Calculated properties

La$_3$CuGe$_3$ (space group Imm2, #44)
functional: MACE-MPA-0 (machine-learned potential)
unit cell volume: 351.2 Å³
number of formula units Z: 2

HfNb$_2$O$_4$ (space group I4$_1$/amd, #141)
functional: HISS
unit cell volume: 304.6 Å³
number of formula units Z: 4

Pt$_2$As (space group C2/m, #12)
functional: r²SCAN
volume of the conventional unit cell: 206.6 Å³
number of formula units Z: 4
volume per atom: 17.22 Å³

LiBaGaSb$_2$ (space group I-4m2, #119)
functional: r2SCAN+rVV10
unit cell volume: 275.7 Å³
number of atoms in the cell: 10

Bi3SbSe8 (space group P1)
functional: HSE06+D3
volume of the conventional unit cell: 351.8 Å³
number of atoms in the cell: 12

BAl$_2$AsSb$_2$ (space group P3m1, #156)
functional: MS2
volume of the unit cell: 140.4 Å³
number of atoms in the cell: 6
volume per atom: 23.40 Å³

LaYO2I2 (space group Imma)
functional: r2SCAN+rVV10
unit cell volume: 601.7 Å³
number of formula units Z: 4

bismuth nickelate (space group R3c, #161)
functional: r²SCAN
unit cell volume (hexagonal axes, Z = 6): 342.3 Å³

silver indium telluride chalcopyrite
functional: PBEsol
unit cell volume: 527.8 Å³
number of formula units Z: 4

TiFe (space group Pm-3m)
functional: EAM (force field)
unit cell volume: 28.13 Å³
number of formula units Z: 1
volume per atom: 14.07 Å³

C$_{11}$H$_{11}$ClN$_2$O (space group P2$_1$, #4)
functional: r2SCAN+rVV10
volume of the unit cell: 494.0 Å³
number of formula units Z: 2
volume per atom: 9.500 Å³

HfNi2ZnAl4 (space group I4/mmm)
functional: r²SCAN
cell volume V: 227.0 Å³
number of atoms in the cell: 16